r2SCAN+D3(BJ) run on SnCdCu2Te2S2 [Fmm2] finished: unit cell volume = 800.0 Å³, number of atoms in the cell = 32
PET-OMAD-S (machine-learned potential) run on Sn3Rh6SrAs [P-6m2] finished: unit cell volume (Z = 1) = 191.5 Å³
r2SCAN+rVV10 run on Rh2CrTe4 [C2/m] finished: unit cell volume (Z = 2) = 319.8 Å³
r2SCAN run on FeCuSb [P4/nmm] finished: unit cell volume = 95.70 Å³, number of atoms in the cell = 6, volume per atom = 15.95 Å³
HSE06 run on gamma-Ag2WO4 [Fd-3m] finished: unit cell volume (Z = 8) = 840.6 Å³
PBEsol run on PtAl [R-3m] finished: unit cell volume (hexagonal axes) = 88.05 Å³, number of formula units Z = 3
MACE-MPA-0 (machine-learned potential) run on MnInO3 [P63/mmc] finished: unit cell volume = 122.1 Å³, number of formula units Z = 2
r2SCAN run on Cu2AuPd2 [Cmcm] finished: unit cell volume = 281.2 Å³, number of formula units Z = 4, volume per atom = 14.06 Å³
r2SCAN run on Sn4Si7C [Pm] finished: unit cell volume = 268.8 Å³, number of formula units Z = 1, volume per atom = 22.40 Å³
PET-OMat-S (machine-learned potential) run on SnAu4In3 [Im-3m] finished: unit cell volume (16 atoms) = 350.3 Å³
PET-OMAD-S (machine-learned potential) run on RuLuLiH6 [F-43m] finished: unit cell volume (Z = 4) = 297.7 Å³, volume per atom = 8.270 Å³
PBEsol run on rock-salt CaO [Fm-3m] finished: unit cell volume (Z = 4) = 108.4 Å³
vdW-DF run on Al2PAs [R-3m] finished: unit cell volume (hexagonal axes) = 223.2 Å³, number of formula units Z = 3, volume per atom = 18.60 Å³
PW91 run on Ga2PAs [P-4m2] finished: unit cell volume = 181.3 Å³, number of formula units Z = 2
HISS run on PdAuSn6 [R-3] finished: unit cell volume (hexagonal axes, 24 atoms) = 586.3 Å³, volume per atom = 24.43 Å³
r2SCAN run on antimony(III) iodide [C2/m] finished: unit cell volume (Z = 4) = 716.8 Å³